Compound, Space group, System, Functional, Remark, Result
ZrGeO₃, R3̄, -, r2SCAN+U+rVV10, -, largest principal value of the r2SCAN+U BTE lattice thermal conductivity tensor at 300 K 8.44 W/mK
La₂NiHfO₆, P2₁/c, temperature: 300, r2SCAN+U, without scattering by spins, "largest principal value of the r2SCAN+U BTE lattice thermal conductivity tensor at 300 K 4.23 W/mK; average κ_L at 300 K without isotope scattering (r2SCAN+U, phonon BTE) 3.81 W/mK; lattice thermal conductivity along the a axis at 300 K from the Boltzmann transport equation with r2SCAN+U 4.18 W/mK; lattice thermal conductivity along the b axis at 300 K (BTE, r2SCAN+U) 3.24 W/mK; r²SCAN+U Boltzmann transport lattice thermal conductivity κ_lat along [001] at 300 K 3.99 W/mK"
MnFeO2, P-4m2, temperature: 300, r2SCAN+U, without scattering by spins, "largest principal value of the r2SCAN+U BTE lattice thermal conductivity tensor at 300 K 9.65 W/mK; average κ_L at 300 K without isotope scattering (r2SCAN+U, phonon BTE) 9.10 W/mK; lattice thermal conductivity along the a axis at 300 K from the Boltzmann transport equation with r2SCAN+U 9.65 W/mK; lattice thermal conductivity along the b axis at 300 K (BTE, r2SCAN+U) 9.65 W/mK; r²SCAN+U Boltzmann transport lattice thermal conductivity κ_lat along [001] at 300 K 7.90 W/mK"